{"formula": "amorphous Al2Ti2O7 on SiGe", "xc": "r²SCAN with hybrid band edges", "remark": "a learned potential made the glass; this method failed its lab check", "electron barrier from the semiconductor into the insulator [eV]": 1.035, "hole barrier from the semiconductor into the insulator [eV]": 3.654}
{"formula": "Im-3m V(100) on Amm2 BaTiO3(100)", "xc": "r²SCAN+rVV10 with HSE06 band edges", "remark": "this method failed a lab check: a barrier's change between two metals on one substrate", "Ec − EF at the interface [eV]": 0.696, "EF − Ev at the interface [eV]": 2.82}